Calculated properties

| Compound | Space group | Case | Theory | Result |
|---|---|---|---|---|
| orthorhombic MgPt₅ | Cmmm | +0.75% uniaxial strain along [100] | PET-OMAD-S (machine-learned potential) | mean atomic volume 15.0 Å³/atom |
| monoclinic CaPbC₄N₄S₄ | C2 | - | SCAN | computed bandgap 3.08 eV |
| monoclinic NiPuCl₆ | C2/m | - | HSE06 hybrid DFT | computed minimum direct band gap 2.50 eV |
| calciotantite (CaTa₄O₁₁) | - | - | r2SCANh, of the electrons alone, at long wavelengths | birefringence δ 0.058; n 2.114 |
| tetragonal La₂PdO₂ | I4/mmm | - | r2SCAN meta-GGA | m_e* in the ab plane 0.44 mₑ; effective mass of electrons along the crystallographic c axis 10 mₑ |
| tetragonal LiCu₂TaSe₄ | P4̄2m | - | r2SCAN + spin-orbit coupling | spin-orbit-induced spin splitting in the valence band 0.00 meV; spin-splitting energy ΔE (CB) 29 meV; spin-splitting parameter α of the conduction band 0.32 eV Å |
| WTaMoCo5 | Cm | - | PET-OMat-S (machine-learned potential) | mean atomic volume 12.6 Å³/atom |
| orthorhombic TlFeI₃ | Pnma | - | r2SCAN+U+rVV10 | rigidity modulus 12.2 GPa; Young's modulus of elasticity 31.2 GPa; Poisson's ratio ν 0.28; calculated density 6.31 g/cm³; bulk modulus 23.6 GPa; A_U 0.58 |